First-principles data

Crystal & Symmetry & Case & Functional & Remark & Result \\
\hline
tetragonal MgNiO2 & P4/mmm & - & PBEsol+U & - & electronic part of the relative permittivity (ε_el) 4.58; ε_0 − ε_∞ 6.61; optical index n 2.14; Δn 0.012; reflectance R (hν < E_g) 0.132; clamped-ion polarisability 4.78 Å³ per formula unit \\
orthorhombic MgZr2Zn2 & Cmmm & - & r2SCAN & - & cell volume per atom 19.1 Å3/atom \\
zircon-type hafnium silicate & - & vacancy-P pair (VHf–PSi) & HSE06 & the host may rearrange around P_Si–v_Hf(+2); the host may rearrange around P_Si–v_Hf(+1); P_Si–v_Hf can rearrange into a lower defect & charge-state transition level (+2/+1) referenced to the VBM 0.75 eV; charge-state transition level (+2/+1) under the CBM 6.50 eV \\
tetragonal RhPd4Cu5 & P4/mmm & neutral Cu antisite on the Pd site (CuPd) (site 1 of 2), pure-element reservoirs, 40-atom supercell & r2SCAN & - & defect formation energy 0.14 eV \\
orthorhombic CsKCdH4 & Cmcm & - & r2SCAN & - & conduction-band density-of-states effective mass 0.62 m0; conduction band effective density of states N_c at 300 K 1.2e+19 cm^-3; energy separation to the next conduction band 1.01 eV; effective hole mass 1.1 m0; valence-band density-of-states effective mass 1.5 m0; 300 K effective density of valence-band states N_V 4.4e+19 cm^-3 \\
triclinic Sr2CrN3 & P-1 & - & r2SCAN with spin–orbit coupling & The undoped crystal's own electrons and holes change the coefficient by 10 μV/K or more up to 10¹⁸ per cm³ at 600 K and up to 10¹⁹ at 900 K, and the second set's often at heavier doping and lower temperature too. Those values, of which some even have their sign reversed, hang on the gap, and on giving electrons and holes the same relaxation time. r2SCAN usually makes a gap too narrow. HSE06 gives these bands a gap of 1.94 eV & thermoelectric power of the undoped crystal at 600 K with density-of-states scattering -749 μV K⁻¹; thermoelectric power of the undoped crystal at 900 K with density-of-states scattering -522 μV K⁻¹ \\
monoclinic Ba6IrP2I3 & C2/m & - & r2SCAN+rVV10 & - & V_zz(P) 1.55 ×10²¹ V/m²; asymmetry parameter of the electric field gradient at P 0.01 \\
tetragonal Cu10Fe2Sb4S13 & I-42m & - & r2SCAN & - & Cu 3d PDOS per atom integrated over occupied states 9.7; occupied Cu 3d band center relative to the valence band maximum -2.04 eV; Fe 3d PDOS per atom integrated over occupied states 6.4; occupied Fe 3d band center relative to the valence band maximum -3.36 eV; Sb 5s PDOS per atom integrated over occupied states 1.8; occupied Sb 5s band center relative to the valence band maximum -9.19 eV \\
Rb3Cd2O4 & C2/m & - & r2SCAN & - & cell volume per atom 21.4 Å3/atom \\
trigonal V5Mo & P-3m1 & ε_biax = +1.2% in the (0001) plane & OFR2 & - & cell volume per atom 13.5 Å3/atom \\
trigonal CsLiNpBr6 & P-31c & - & r2SCAN+rVV10 & - & energy offset ΔE to the next same-spin valence band 0.00 eV \\
MgZr3N & Pmmm & -3.6% uniaxial strain along [100], other dimensions held & PBEsol & - & wavenumber of the lowest-lying optical phonon at the Brillouin zone centre (negative if imaginary) 127.6 cm-1 \\